DFT results

Mg4NSbI2 (#119) was studied in DFT (LDA), where its volume of the unit cell (Z = 2) equals 372.7 Å³.

HfMnPtRh (#216) was studied in DFT-PBEsol, where its unit cell volume (Z = 4) equals 251.6 Å³.

Within DFT (r2SCAN), ThRhIrZn (#129) is found to have a unit cell volume (Z = 2) of 146.9 Å³.

GeNb9O9Br20F (Cm) was studied in DFT (r2SCAN), where its unit cell volume (80 atoms) equals 1976 Å³.

Within SevenNet-l3i5 (machine-learned potential), Pb4Sb2O (I4/mmm) is found to have a volume of the unit cell (14 atoms) of 410.6 Å³.

Within DFT (LDA), KCu4AsS4 (#4) is found to have a cell volume V (20 atoms) of 357.4 Å³ and a volume per atom of 17.87 Å³.

Na4LiAlS4 (#23) was studied in hybrid DFT (HSE06), where its volume of the unit cell equals 418.2 Å³ and its number of atoms in the cell equals 20.

Within SevenNet-0 (machine-learned potential), Sr2Na4SeS3 (#8) is found to have a unit cell volume of 518.7 Å³, a number of formula units Z of 2 and a volume per atom of 25.93 Å³.